First-principles data

When Zn6S3Se2Te (space group P3m1) (+1.5% biaxial strain in the (0001) plane, other dimensions held) is calculated with GGA-PBEsol, the strain energy is 4.594 meV per atom and the mean in-plane stress σ_∥ (positive = tensile) is 2.195 GPa.